Compound, Symmetry, Method, Result
AuScAs₂O₇, C2, DFT-r2SCAN, average Bader volume of Au 22.0 Å³; average Bader volume of Sc 8.6 Å³; average Bader volume of As 7.5 Å³; average Bader volume of O 14.4 Å³
Ba₂Mg₆Si₃, P-62m, DFT-r2SCAN, average Bader volume of Ba 29.0 Å³; average Bader volume of Mg 10.7 Å³; average Bader volume of Si 49.2 Å³
RhPdGa, I4mm, DFT-r2SCAN, average Bader volume of Rh 15.9 Å³; average Bader volume of Pd 15.9 Å³; average Bader volume of Ga 10.6 Å³
RbK4CuAs2, P63/mmc, r2SCAN+rVV10, average Bader volume of Rb 30.2 Å³; average Bader volume of K 25.6 Å³; average Bader volume of Cu 26.2 Å³; average Bader volume of As 52.9 Å³
Ba2PtAuAs2, P-6m2, r2SCAN+rVV10, average Bader volume of Ba 26.0 Å³; average Bader volume of Pt 27.3 Å³; average Bader volume of Au 27.2 Å³; average Bader volume of As 25.7 Å³
Ag2TeSe3, Cc, r2SCAN+rVV10, average Bader volume of Ag 19.3 Å³; average Bader volume of Te 23.3 Å³; average Bader volume of Se 24.9 Å³
La₂CuSnS₅, Cmc2₁, DFT-r2SCAN, average Bader volume of La 20.5 Å³; average Bader volume of Cu 13.1 Å³; average Bader volume of Sn 18.3 Å³; average Bader volume of S 25.0 Å³
Na2NbF7, C2/c, DFT-r2SCAN, average Bader volume of Na 8.7 Å³; average Bader volume of Nb 8.3 Å³; average Bader volume of F 14.5 Å³